First-principles data

Crystal	Space group	Functional	Refractive index at 589 nm (along a)	Refractive index at 589 nm (along b)	Refractive index at 589 nm (along c)
Br3 Li6 N1	Ibca, no. 73	r2SCAN shifted to the HSE06 gap	1.87	1.86	1.84